Calculated properties

* InGaSb2 [I-42d], electrons: r²SCAN with spin–orbit coupling (remark: The undoped crystal's own electrons and holes change the coefficient by 10 μV/K or more up to 10¹⁸ per cm³ at 600 K and up to 10¹⁹ at 900 K, and the second set's often at heavier doping and lower temperature too. Those values hang on the gap, and on giving electrons and holes the same relaxation time. r2SCAN usually makes a gap too narrow. HSE06 gives these bands a gap of 0.39 eV) Seebeck coefficient at 900 K and a carrier concentration of 1e+18 cm⁻³ -146 μV/K, Seebeck coefficient at 900 K and a carrier concentration of 1e+19 cm⁻³ -213 μV/K, Seebeck coefficient at 900 K and a carrier concentration of 1e+20 cm⁻³ -170 μV/K
* monoclinic Pd8Ti2Y [C2/m]: r²SCAN mean net atomic charge of Y from Bader analysis 1.73 e, mean net atomic charge of Ti from Bader analysis 1.56 e, mean net atomic charge of Pd from Bader analysis -0.61 e
* monoclinic P3RhSi3 [P21], free holes: r²SCAN with spin–orbit coupling Seebeck coefficient at 300 K and a carrier concentration of 1e+18 cm⁻³ 582 μV/K, Seebeck coefficient at 300 K and a carrier concentration of 1e+19 cm⁻³ 384 μV/K, Seebeck coefficient at 300 K and a carrier concentration of 1e+20 cm⁻³ 192 μV/K, Seebeck coefficient at 300 K and a carrier concentration of 1e+21 cm⁻³ 51 μV/K
* orthorhombic GaNa2PaS5 [Cmc21]: r²SCAN+rVV10 convex hull distance ΔE_hull 81 meV per atom, cohesive energy (E_coh) 4.44 eV atom⁻¹, ρ_calc 3.96 g/cm^3, ΔEf with SOC -1.392 eV atom⁻¹
* Ga4NPAs2 [I-4]: GGA-PBEsol lowest zone-centre optic mode frequency (negative when imaginary) 89.60 cm⁻¹, average κL at 300 K 26.11 W/m·K, κL perpendicular to c at 300 K 26.92 W/m·K, κph ∥ c at 300 K 24.48 W/m·K, κl,avg (300 K, no isotope scattering) 26.75 W/m·K
* orthorhombic CeCoFe2O6 [Pnn2]: r²SCAN+U μ_0M_s 0.29 T
* tetragonal RbS2 [I-42d]: r²SCAN+rVV10 shifted to the HSE06 gap RI (long-wavelength limit) 1.93, electronic dielectric constant 3.72, RI at 589 nm 2.01, birefringence Δn at long wavelengths 0.186, double refraction for 589 nm light 0.227, constringence 14
* monoclinic GeNb2O8Sr [C2/m]: GGA-PBEsol lowest zone-centre optic mode frequency (negative when imaginary) 62.83 cm⁻¹, mean high-frequency relative permittivity 3.593, polarization-averaged long-wavelength refractive index 1.896
* tetragonal Al2GeSe [I-42d]: GW (G₀W₀@r²SCAN) calculated band gap 2.11 eV
* Y4Si2O7S3 [I41/amd], F on S's site, site 4a at 0 0.75 0.12: r²SCAN with HSE06 band edges charge-state transition level (+1/0) referenced to the VBM 3.47 eV, charge-state transition level (+1/0) under the CBM 0.06 eV
* BaZnGe [P63/mmc]: r²SCAN Ge 4p PDOS per atom integrated over occupied states 4.2, barycentre of the filled part of the Ge 4p band referenced to the Fermi energy -1.81 eV
* orthorhombic Ir3NbTi4 [Pmmm]: r²SCAN (remark: metallic, and in good metals electrons carry most of the heat) bulk modulus divided by modulus of rigidity 2.62, longitudinal elastic wave velocity (vl) 5.22 km s⁻¹, transverse wave speed cT 2.62 km s⁻¹, vm 2.94 km s⁻¹, TD 353 K, κL,min 0.95 W/m·K
* Ni(001)/LaAlO3(11−20) (rhombohedral perovskite structure) interface: r²SCAN+rVV10 (remark: this method failed a lab check: a work of adhesion's change between two substrates) interface separation energy 1.61 J/m^2, W_adh (upper limit 2 × metal surface energy) 1.61 J/m^2, Young contact angle θY 117 deg
* SrCaPb2Br8 [P2/m]: r²SCAN+rVV10 Ca quadrupolar coupling constant CQ (absolute value) 0.516 MHz, maximum calcium nuclear quadrupole resonance (NQR) frequency 0.101 MHz, Vzz(Pb) -3.83 ×10²¹ V/m², Pb quadrupolar asymmetry parameter ηQ 0.59
* low carnegieite (AlNaO4Si), Al on the Na site, site 4a at 0.02 0.05 0, in the growth that favours it most: r²SCAN with HSE06 band edges (remark: further charges may be stable) formation energy (charge +2, Fermi level at VBM) -4.69 eV, formation energy (charge +1, Fermi level at VBM) -0.32 eV, formation energy (charge 0, Fermi level at VBM) 4.38 eV
* monoclinic C12H14CaN2O8 [C2/m]: HSE06 calculated band gap 3.98 eV
* tetragonal F6Hg2Pd [P42/mnm]: r²SCAN convex hull distance ΔE_hull 44 meV per atom, cohesive energy (E_coh) 2.65 eV atom⁻¹, ρ_calc 7.27 g/cm^3, ΔEf with SOC -1.489 eV atom⁻¹
* Ca2CrWO6 [P-1]: r²SCAN+U heat of formation -2.77 eV atom⁻¹
* trigonal CdSe2Te2Zn3(11-20) surface [P3m1], 6.3 Å film: HSE06 surface energy 0.20 J/m^2
* P-4m2 InGaP2(100) [zincblende (110)] on P4mm BaTiO3(100), fit 4: r²SCAN+rVV10 with HSE06 band edges band offset VBM(InGaP2) − VBM(BaTiO3) 2.21 eV, band offset CBM(InGaP2) − CBM(BaTiO3) 0.705 eV
* cubic Al2AuPd [Fm-3m]: r²SCAN+rVV10 average DOS within approximately ±0.4 eV of the Fermi level 0.201 states/eV per atom
* tetragonal Ga4Pt3Sr [P4/mmm]: r²SCAN Fermi-level density of states g(EF) in the presence of SOC 0.43 per eV per atom
* PdCoO2 contact to β-Ga2O3(100): r²SCAN with HSE06 band edges (remark: this method failed its lab check) φBn 3.10 eV, φBp 1.09 eV [measured: PdCoO2 on Ga2O3 (β): Schottky barrier for electrons 1.78 eV (single crystal, (-201) face, after 10^8 switching cycles)]
* orthorhombic IrLa3Ni3 [Cmcm]: r²SCAN mean net atomic charge of La from Bader analysis 1.20 e, mean net atomic charge of Ni from Bader analysis -0.74 e, mean net atomic charge of Ir from Bader analysis -1.35 e